Calculated properties

Formula	Space group	Functional	Electron effective mass [mₑ]
orthorhombic PdTeO4	#60	r2SCAN meta-GGA	0.64
rhombohedral YZnPS	#166	r²SCAN+rVV10	0.38
CsMoO2(NO3)3	C2	r2SCAN meta-GGA	21.00
Li4FeSbO6	C2	r²SCAN+U	28.00
tetragonal CaGeTe2	#123	DFT (PBEsol)	0.12
rhombohedral Pb4LaSb3O13	#160	r2SCAN meta-GGA	0.40
KS6Br	P-1	r²SCAN+rVV10	1.20
rhombohedral Co4P4SeS3	#146	r2SCAN meta-GGA	3.32
monoclinic C5H3BrO2	#14	r²SCAN+rVV10	3.20
cubic LiCoC4O4	#215	r2SCAN meta-GGA	4.60
triclinic C8H5ClN2O6	#2	r²SCAN+rVV10	9.40
monoclinic Tl3Pm2TbTe6	#12	r²SCAN+rVV10	0.58